Calculated properties

Ca1 O5 V2 (space group Pmmn), iron at the calcium position, 1 in 4 / TASK (remark: not the ground state) / net spin magnetisation per cell 12 μ_B / highest spin magnetic moment among all atomic sites 3.741 μ_B
Be1 Eu1 Gd2 O5 (space group P21/c) / r2SCAN meta-GGA / band-gap shift per unit pressure -1.5 meV/GPa / calculated hydrostatic deformation potential of the gap (dE_g/dlnV) 0.22 eV / calculated direct band gap deformation potential ∂E_g,dir/∂ln V 0.19 eV / log-log slope of magnetic moment versus volume 0.03 / bulk modulus of elasticity 148 GPa
ordered CaSe0.5Te0.5 (space group P-6m2) / vdW-DF3-opt2 / wavenumber of the lowest-lying optical phonon at the Brillouin zone centre (negative if imaginary) 66.01 1/cm
CuZnAl2 (space group R-3m) / r2SCAN meta-GGA / optical dielectric constant (real part, 633 nm) -21 / ε_2 at 633 nm 25
chalcopyrite AgAlSe2, selenium self-interstitial / r2SCAN with HSE06 band edges (remark: further charges may be stable) / unpaired-electron count n_unp at a net charge of +1 1 / unpaired-electron count n_unp at a net charge of 0 0.00 / unpaired-electron count n_unp at a net charge of -2 0.00
Nb5 Si3 (space group Fmmm), scandium at the niobium position (4-fold site), 1 in 20 / r2SCAN-L / density of states N(E) averaged over approximately E_F ± 0.4 eV 0.374 states/eV per atom
Sr3ScAs3 (space group Cmce) / r2SCAN+rVV10 / electron mass parallel to the b-axis 1.5 m₀ / electron effective mass m_e* along the c direction 1.5 m₀ / electron effective mass along a 8.1 m₀
Ac1 Rb2 Te4 U1 (space group P2/m) / r2SCAN+rVV10 shifted to the HSE06 gap / static index of refraction (electronic only) 2.36 / high-frequency dielectric constant ε_∞ 5.57 / refractive index at 589 nm 2.29 / long-wavelength refractive-index anisotropy 0.191 / double refraction for 589 nm light 0.147 / direct absorption edge (α = 1 μm⁻¹) 1.44 eV
c-BN(100) covered by hexagonal AlN(11-20), coincidence cell 2 / r2SCAN+rVV10 / work of separation per unit area 5.29 J m-2 / shortest interfacial contact distance 1.42 Å / interface dipole potential step ΔV -0.214 eV
rhombohedral LaAlO3 (space group R-3c), oxygen vacancy defect / r2SCAN with HSE06 band edges (remark: further charges may be stable) / unpaired-electron count n_unp at a net charge of +2 0.00 / unpaired-electron count n_unp at a net charge of +1 1 / unpaired-electron count n_unp at a net charge of 0 0.00
N2 Nd4 Te3 (space group Pnma) / r2SCAN+rVV10 / shortest Nd–N distance 2.30 Å / shortest Nd–Te distance 3.09 Å
As3 Sr2 Zn2 (space group C2/m), negative charge carriers (e⁻) / HSE06 with spin–orbit coupling / Seebeck coefficient (1e+18 cm⁻³ doping, 600 K) -508 μV K⁻¹ / Seebeck coefficient (1e+19 cm⁻³ doping, 600 K) -324 μV K⁻¹ / Seebeck coefficient (1e+20 cm⁻³ doping, 600 K) -152 μV K⁻¹ / Seebeck coefficient (1e+21 cm⁻³ doping, 600 K) -22 μV K⁻¹
Br3 C1 Li1 N2 Sr2 (space group Fd-3m) / r2SCAN meta-GGA / modulus of rigidity (G) 15.8 GPa / modulus of elasticity 42.0 GPa / Poisson's ratio σ 0.33 / calculated density 3.92 g/cm³ / bulk modulus of elasticity 40.7 GPa / universal anisotropy index A^U 0.42
BaCaPb (space group Pnma), -1.5% biaxial strain in the (100) plane / SevenNet-l3i5+D3(BJ) (machine-learned potential) / volume 37.5 Å3/atom
Cs2 I6 Po1 (space group I4/m) / DFT (PBEsol) / wavenumber of the lowest-lying optical phonon at the Brillouin zone centre (negative if imaginary) 11.60 1/cm / mean high-frequency relative permittivity 5.488 / mean long-wavelength refractive index 2.343 / birefringence (n_e − n_o) -0.013
Be2 Br6 Mn1 (space group Ibam) / r2SCAN+U+rVV10 / electron DOS effective mass 8.6 m₀ / conduction-band effective DOS at 300 K 6.3e+20 cm^-3 / energy difference from the first conduction band to the next with the same spin 0.13 eV / effective hole mass 3.2 m₀ / m_dh* 4.0 m₀ / valence band effective density of states N_v at 300 K 2e+20 cm^-3
B3 Zr2 (space group Cmcm) / r2SCAN meta-GGA / root mean square Fermi velocity 4.63 10⁵ m/s / a-axis plasma frequency 3.61 eV / plasma energy along the b direction 3.41 eV / unscreened plasma frequency along c 5.00 eV
inverse trirutile Cr2WO6 (space group P42/mnm), (110) surface, ending in 3 O over Cr4W2O6 / r2SCAN+U / E_surf 1.38 J m-2
Co1 F7 Na2 Zn1 (space group Imma) / r2SCAN+U / heat of formation -2.61 eV atom⁻¹
CoRh2Ir (space group I4/mmm) / r2SCAN meta-GGA / shortest Co–Ir distance 2.66 Å / minimum Rh–Rh interatomic distance 2.66 Å
Ba1 Co1 La2 S5 (space group I4/mcm) / r2SCAN meta-GGA / maximum phonon frequency 392 1/cm / maximum ω_LO(Γ) 389 1/cm / DOS-weighted average phonon frequency ω_av 168 1/cm / Θ_D from the first moment of the phonon DOS 323 K / width of the largest phonon bandgap 67 1/cm / ZPE 31.3 meV atom⁻¹
Mn1 Mo1 Rh1 Si1 (space group F-43m) / r2SCAN meta-GGA / reflectivity at 450 nm 52 % / reflectivity at 550 nm 57 % / reflectivity at 633 nm 56 % / reflectivity at 650 nm 56 %
Ag2 F6 Pt1 (space group R-3) / r2SCAN+rVV10 / shortest Pt–F distance 1.95 Å / shortest Ag–F distance 2.45 Å
Heusler Cu2HfAl (space group Fm-3m), (110) surface / r2SCAN meta-GGA / E_surf 1.94 J m-2
rhombohedral RbTmS2(10-11) covered by cubic LaRh2(110) / r2SCAN+rVV10 (remark: this method failed a lab check: work of separation) / work of separation per unit area 1.20 J m-2
aphthitalite (K3Na(SO4)2) / r2SCAN with spin–orbit coupling / valence-band spin splitting 0.00 meV / linear-in-k valence-band spin-splitting parameter 0.00 eV Å / conduction-electron spin splitting 0.00 meV / conduction band spin splitting parameter α_c 0.00 eV Å
monoclinic MoO2(010) covered by hexagonal Zn(0001) / r2SCAN+rVV10 / work of separation per unit area 0.765 J m-2 / shortest interfacial contact distance 1.86 Å / work function difference (film minus the substrate) -1.75 eV
MgTi5 (space group P-6m2), at 10 GPa / PET-OMAD-S (machine-learned potential) / volume 15.9 Å3/atom
Hf1 La2 Ni1 S5 (space group Cmc21) / r2SCAN meta-GGA / Fermi-level DOS including spin-orbit effects 0.06 per eV per atom / E_coh (SOC) 5.64 eV atom⁻¹
monoclinic Ir4Si5(001) covered by tetragonal Sn(110), coincidence cell 2 / r2SCAN+rVV10 / work of separation per unit area 1.97 J m-2 / shortest interfacial contact distance 2.64 Å / work function difference (film minus the substrate) -0.241 eV
Ni1 Ru6 V5 (space group Immm) / r2SCAN meta-GGA / bulk modulus 253 GPa
Br9 Cs2 Rb1 Sb2 (space group P-3m1) / r2SCAN+rVV10 / bulk modulus 16 GPa